Simulation summary

We ran r2SCAN on SbPSO7 in #1 and found that its unit cell volume is 162.3 Å³, its number of atoms in the cell is 10 and its volume per atom is 16.23 Å³.
When WRuN in #129 is calculated with r2SCAN, the unit cell volume is 69.36 Å³ and the number of atoms in the cell is 6.
When wolframite-type scandium tantalate is calculated with r2SCAN, the volume of the unit cell (12 atoms) is 139.7 Å³.
We ran r2SCAN on L12 AuAg3 and found that its volume of the conventional unit cell (4 atoms) is 69.28 Å³.